Crystal & Symmetry & measured & Functional & Result \\
\hline
Rb2LiCaBr5 & Cmc21 & - & r2SCAN+rVV10 shifted to the HSE06 gap & n(0) 1.70; high-frequency dielectric constant ε$_{∞}$ 2.88; real refractive index (589 nm) 1.72; Δn(λ → ∞) 0.015; birefringence (λ = 589 nm) 0.016; Abbe number V$_{d}$ 38 \\
Ag$_{2}$In$_{2}$SeS$_{3}$ & #5 & - & r2SCAN+rVV10 shifted to the HSE06 gap & n(0) 2.55; high-frequency dielectric constant ε$_{∞}$ 6.50; real refractive index (589 nm) 2.73; Δn(λ → ∞) 0.046; birefringence (λ = 589 nm) 0.130; lowest photon energy with direct absorption coefficient α$_{dir}$ ≥ 1 μm⁻¹ 1.45 eV \\
Hf3N4 & R-3m & - & r2SCAN shifted to the HSE06 gap & n(0) 2.84; high-frequency dielectric constant ε$_{∞}$ 8.04; real refractive index (589 nm) 3.00; Δn(λ → ∞) 0.190; birefringence (λ = 589 nm) 0.210; lowest photon energy with direct absorption coefficient α$_{dir}$ ≥ 1 μm⁻¹ 2.72 eV \\
FeSb$_{2}$F$_{12}$ & #2 & - & r2SCAN+U+rVV10 shifted to the HSE06 gap & n(0) 1.51; high-frequency dielectric constant ε$_{∞}$ 2.29; real refractive index (589 nm) 1.53; Δn(λ → ∞) 0.007; birefringence (λ = 589 nm) 0.007; Abbe number V$_{d}$ 53 \\
OsOCl$_{3}$ & #136 & - & r2SCAN+rVV10 shifted to the HSE06 gap & n(0) 3.09; high-frequency dielectric constant ε$_{∞}$ 9.53; Δn(λ → ∞) 1.468; birefringence (λ = 589 nm) 9.445; lowest photon energy with direct absorption coefficient α$_{dir}$ ≥ 1 μm⁻¹ 1.38 eV \\
gamma-PbGe$_{4}$O$_{9}$ & - & PbGe4O9 (otjisumeite): refractive index = 1.92 (single crystal, at 589 nm, least principal value) & r2SCAN shifted to the HSE06 gap + SOC & n(0) 1.89; high-frequency dielectric constant ε$_{∞}$ 3.57; real refractive index (589 nm) 1.93; Δn(λ → ∞) 0.059; birefringence (λ = 589 nm) 0.064; Abbe number V$_{d}$ 35 \\
Na$_{6}$VO$_{5}$Br & #216 & - & r2SCAN shifted to the HSE06 gap & n(0) 1.67; high-frequency dielectric constant ε$_{∞}$ 2.78; real refractive index (589 nm) 1.70; Abbe number V$_{d}$ 27; lowest photon energy with direct absorption coefficient α$_{dir}$ ≥ 1 μm⁻¹ 4.15 eV; calculated absorption edge offset above E$_{g}$ 0.03 eV \\
Br$_{2}$I$_{4}$TiTl$_{2}$ & C2/m & - & r2SCAN+rVV10 shifted to the HSE06 gap & n(0) 2.55; high-frequency dielectric constant ε$_{∞}$ 6.48; real refractive index (589 nm) 3.30; Δn(λ → ∞) 0.085; birefringence (λ = 589 nm) 0.328; lowest photon energy with direct absorption coefficient α$_{dir}$ ≥ 1 μm⁻¹ 1.98 eV \\
TlGdZnS$_{3}$ & #63 & - & r2SCAN+rVV10 shifted to the HSE06 gap & n(0) 2.48; high-frequency dielectric constant ε$_{∞}$ 6.16; real refractive index (589 nm) 2.63; Δn(λ → ∞) 0.057; birefringence (λ = 589 nm) 0.063; Abbe number V$_{d}$ 13 \\
Sr$_{2}$La$_{2}$MgMnO$_{8}$ & #123 & - & r2SCAN+U shifted to the HSE06 gap & n(0) 2.18; high-frequency dielectric constant ε$_{∞}$ 4.76; real refractive index (589 nm) 2.34; Δn(λ → ∞) 0.048; birefringence (λ = 589 nm) 0.023; lowest photon energy with direct absorption coefficient α$_{dir}$ ≥ 1 μm⁻¹ 2.35 eV \\
LiTlZnBr4 & P21/m & - & r2SCAN+rVV10 shifted to the HSE06 gap & n(0) 1.94; high-frequency dielectric constant ε$_{∞}$ 3.78; real refractive index (589 nm) 2.00; Δn(λ → ∞) 0.074; birefringence (λ = 589 nm) 0.085; Abbe number V$_{d}$ 25 \\
BaAg$_{2}$Nb$_{2}$O$_{7}$ & #44 & - & r2SCAN shifted to the HSE06 gap & n(0) 2.23; high-frequency dielectric constant ε$_{∞}$ 4.96; real refractive index (589 nm) 2.32; Δn(λ → ∞) 0.122; birefringence (λ = 589 nm) 0.163; Abbe number V$_{d}$ 17 \\